Simulation summary

crystal & space group & method & result \\
\hline
BiAgSbI & R3m & MACE-MPA-0+D3(BJ) (machine-learned potential) & cell volume (hexagonal axes, 12 atoms) 374.8 Å³ \\
Al$_8$GaInAs$_8$Sb$_2$ & Pm & r²SCAN & volume of the unit cell 492.9 Å³; number of atoms in the cell 20; volume per atom 24.64 Å³ \\
Bi$_4$Au$_3$Sm$_3$ & I-43d & HSE06+D3 & volume of the conventional unit cell (Z = 4) 990.8 Å³ \\
TiScGe & P4/nmm & r²SCAN & volume of the unit cell 111.6 Å³; number of atoms in the cell 6; volume per atom 18.60 Å³ \\
MoSiGe & P3$_2$12 & r²SCAN & unit-cell volume (Z = 3) 127.3 Å³; volume per atom 14.15 Å³ \\
InHfLu & P4/nmm & r²SCAN & unit cell volume (Z = 2) 150.2 Å³ \\
W5Pb & Cmmm & HSE & conventional cell volume 200.9 Å³; number of formula units Z 2; volume per atom 16.74 Å³ \\
AgPd & P-6m2 & EAM (force field) & unit cell volume (Z = 1) 31.55 Å³; volume per atom 15.77 Å³ \\